DFT results

- Rb2CAs2 (space group C2/m): PET-OMat-S (machine-learned potential) heat of formation 0.0 eV/atom
- In$_{0.1875}$Al$_{0.625}$Ga$_{0.1875}$N/Ga$_{0.875}$Al$_{0.125}$N heterojunction on GaN(10$\bar{1}$0): HSE06+SOC CBM of the second layer relative to the first layer -0.014 eV, calculated band gap of the first layer 3.640 eV, calculated band gap of the second layer 3.418 eV
- TaRhGa (space group P-6m2): r2SCAN zz component of the Ga electric-field-gradient tensor in its principal axis system 12.2 ×10²¹ V/m², EFG asymmetry parameter η at the Ga site 0.00, magnitude of the Ga quadrupole coupling constant 50.5 MHz, maximum gallium nuclear quadrupole resonance (NQR) frequency 25.3 MHz
- Rb$_5$Hg$_3$F$_{12}$ (space group P$\bar{6}$2m): r2SCAN ω$_p$ 0.50 eV, v$_F$,rms 0.66 ×10⁵ m/s, interconnect figure of merit ρλ 143 ×10⁻¹⁶ Ω m², ω$_p$,min 0.07 eV, ω$_p$,max 0.85 eV, ρ$_{0λ}$ along the best axis 49.0 ×10⁻¹⁶ Ω m²
- Ag$_3$Al$_4$ (space group Imm2): r2SCAN volume per atom 16 Å^3/atom
- V$_4$WMo$_4$ (space group I4/mmm): r2SCAN abs. cross section per particle volume (small sphere in water, 400–700 nm) 10 μm²/μm³, abs. cross section per particle volume (small sphere in water, 700–1350 nm) 3.8 μm²/μm³
- Pnma NiGe (001)/F$\bar{4}$3m BeSe (100): r2SCAN+rVV10 (remark: this method failed a lab check: work of separation) separation work 1.12 J m⁻²
- amorphous GeO2 on Ge(001), slab 2 of 3: r2SCAN+rVV10 (remark: not checked against measurements) film's static dielectric constant along the surface normal 5.68
- LaMgB$_3$O$_7$ (space group Cmme): r2SCAN root-mean-square displacement of lanthanum atoms along a at 298 K 0.062 Å, square root of the b-axis mean-square displacement of La at 298 K 0.064 Å, root-mean-square displacement of lanthanum along the c axis at 298 K 0.071 Å, root-mean-square displacement of magnesium atoms along a at 298 K 0.074 Å, square root of the b-axis mean-square displacement of Mg at 298 K 0.057 Å, root-mean-square displacement of magnesium along the c axis at 298 K 0.058 Å
- strontium arsenide (space group Pnma): r2SCAN+SOC (remark: The undoped crystal's own electrons and holes change the coefficient by 10 μV/K or more up to 10¹⁸ per cm³ at 900 K, and the second set's often at heavier doping and lower temperature too. Those values hang on the gap, and on giving electrons and holes the same relaxation time. r2SCAN usually makes a gap too narrow) intrinsic a-axis conductivity normalised by the relaxation time τ at 600 K 2.7e-05 ×10¹⁸ per Ω m s, intrinsic a-axis conductivity normalised by the relaxation time τ at 900 K 0.0028 ×10¹⁸ per Ω m s, b-axis electrical conductivity per relaxation time σ/τ of the undoped material at 600 K 4e-05 ×10¹⁸ per Ω m s, b-axis electrical conductivity per relaxation time σ/τ of the undoped material at 900 K 0.0042 ×10¹⁸ per Ω m s, relaxation-time-normalized electrical conductivity of the undoped crystal parallel to the c axis at 600 K 1.3e-05 ×10¹⁸ per Ω m s
- AuSn (space group P21/m): r2SCAN lowest q = 0 optical phonon frequency ν$_{opt}$ (minus sign if imaginary) 32.58 cm⁻¹
- PdAuIn (space group I4mm): HSE06 calculated band gap 0.0 eV
- FeGdBa2O6 (space group Fm-3m, #225): r2SCAN+U zz component of the Ba electric-field-gradient tensor in its principal axis system -0.02 ×10²¹ V/m², EFG asymmetry parameter η at the Ba site 0.00, magnitude of the Ba quadrupole coupling constant 0.115 MHz, maximum barium nuclear quadrupole resonance (NQR) frequency 0.057 MHz, zz component of the Gd electric-field-gradient tensor in its principal axis system 0.32 ×10²¹ V/m², EFG asymmetry parameter η at the Gd site 0.00
- ZnAl$_{10}$O$_{16}$ (space group R3m), Al-site vacancy, site 3a at 0 0 0.62: r2SCAN with HSE06 band edges zero-phonon line energy E$_{ZPL}$ for capture of an electron by the defect with charge -2 3.81 eV, structural relaxation energy after a defect of charge -2 captures an electron 1.44 eV, average phonon energy ⟨ħω⟩ for electron trapping at a defect of charge -2 83 meV, lower bound on the HR factor for electron capture at charge -2 17.4, classical electron capture barrier for charge state -2 0.97 eV, luminescence band maximum for radiative capture of an electron by the defect with charge -2 2.37 eV
- RbMgTlF$_4$ (space group I4mm): r2SCAN+D4 lowest q = 0 optical phonon frequency ν$_{opt}$ (minus sign if imaginary) 54.52 cm⁻¹, orientationally averaged electronic relative permittivity ε$_r$,∞ 2.639, mean long-wavelength refractive index 1.624, n$_e$ − n$_o$ -0.054
- Nb$_4$AuC$_2$Se (space group P$\bar{6}$m2): r2SCAN DOS at the Fermi level 0.46 per eV per atom
- forsterite (magnesium orthosilicate), on the r2SCAN structure: LC-ωPBE calculated smallest valence-to-conduction band separation at the same k-point 12.38 eV; vs lab value: band gap = 8.7 eV (forsterite, 300 K, normal-incidence specular reflectance)
- TiMnAs2 (space group P-3m1): r2SCAN+SOC magnetocrystalline anisotropy coefficient -0.54 MJ/m³, MCA energy -0.24 meV per magnetic atom, spin contribution to the magnetization 0.70 T
- VNbWRu$_3$ (space group P4mm), -1.6% biaxial strain in the (001) plane: r2SCAN lattice strain perpendicular to the (001) planes 1.966 %
- Fe$_2$GaAl (space group Pmmm): r2SCAN E$_{coh}$ 4.07 eV/atom, density 6.67 g/cm³
- CsTlMgBr$_4$ (space group P2$_1$/m): r2SCAN+rVV10 shifted to the HSE06 gap refractive index along the b axis at 589 nm 1.86, refractive index at 589 nm nearly normal to the bc plane 1.90, principal index of refraction at λ = 589 nm with vibration direction 7° from c 1.92
- LuMoO$_4$Cl (space group P$\bar{1}$), at 600 K: r2SCAN cubic anharmonic force as a percentage of the harmonic force at classical thermal displacements 20, percentage of the inverse lifetime of heat-carrying phonons due to four-phonon collisions 24, percentage contribution of tunneling to thermal conductivity 26
- SrMgAgZn2 (space group Imm2): r2SCAN mean atoms-in-molecules (AIM) basin volume for Sr 20.2 Å3, mean atoms-in-molecules (AIM) basin volume for Mg 8.5 Å3, mean atoms-in-molecules (AIM) basin volume for Ag 31.6 Å3, mean atoms-in-molecules (AIM) basin volume for Zn 25.8 Å3
- A-site-ordered perovskite EuCu$_3$Mn$_4$O$_{12}$: r2SCAN+U modulus of rigidity (G) 102 GPa, Young's modulus E 264 GPa, Poisson coefficient 0.29, density 6.52 g/cm³, B 214 GPa, elastic anisotropy (universal index) 0.00